We ran r2SCAN with HSE06 band edges on an aluminum-on-silicon antisite defect in CaAl2SiO6 [Cc, no. 9] (remark: further charges may be stable) and found that its (-/0) acceptor level above the valence band is 1.69 eV and its (-/0) acceptor level below the conduction band is 4.96 eV.
When O on P's site in RuAsP [Pmn21] (in the growth that favours it most) is calculated with r2SCAN with HSE06 band edges, the formation energy with the Fermi level at midgap is 2.48 eV.
We ran r2SCAN+rVV10 on Cs3Rb2InI6 [C2/m, no. 12] and found that its average Bader volume per Cs atom is 42.0 Å^3, its average Bader volume per Rb atom is 30.8 Å^3, its average Bader volume per In atom is 35.0 Å^3 and its average Bader volume per I atom is 61.9 Å^3.
We ran r2SCAN+rVV10 on Rb4PuO4 [C2/m, no. 12] and found that its Pu-6d N(E_F) per eV per Pu atom is 0.004, its Pu-5f N(E_F) per eV per Pu atom is 0.094 and its O-2p N(E_F) per eV per O atom is 0.005.